r2SCAN run on Sc3P2Se in I4/mmm finished: E_above_hull = 36 meV per atom, cohesive energy per atom = 5.35 eV/atom, density of states at the Fermi level = 0.27 per eV per atom, Sommerfeld constant without mass enhancement = 3.84 mJ/(mol K²), density ρ = 3.96 g/cc
r2SCAN run on LaHgGe (lanthanum mercury germanide) in C2/m finished: E_above_hull = 0.0 meV per atom, cohesive energy per atom = 3.47 eV/atom, density of states at the Fermi level = 0.47 per eV per atom, Sommerfeld constant without mass enhancement = 3.33 mJ/(mol K²), density ρ = 8.79 g/cc, spin-orbit-corrected formation energy per atom = -0.740 eV/atom
r²SCAN+U run on Np2O4F in C2/m finished: E_above_hull = 89 meV per atom, density of states at the Fermi level = 0.14 per eV per atom, Sommerfeld constant without mass enhancement = 2.38 mJ/(mol K²), density ρ = 9.72 g/cc, density of states at the Fermi level with spin-orbit coupling = 0.16 per eV per atom
r2SCAN run on La-In-Sn compound La12In3Sn in P4/mmm finished: E_above_hull = 3 meV per atom, cohesive energy per atom = 4.03 eV/atom, density of states at the Fermi level = 1.18 per eV per atom, Sommerfeld constant without mass enhancement = 44.6 mJ/(mol K²), density ρ = 6.77 g/cc, spin-orbit-corrected formation energy per atom = -0.430 eV/atom